Calculated properties

[r²SCAN+rVV10] Ir2AlSi2 (space group P-3m1, no. 164): principal EFG component Vzz at Al = 3.81 10²¹ V/m², EFG asymmetry parameter η at Al = 0.00, max. ν_NQR(²⁷Al) = 4.05 MHz, ²⁷Al quadrupolar coupling constant = 13.51 MHz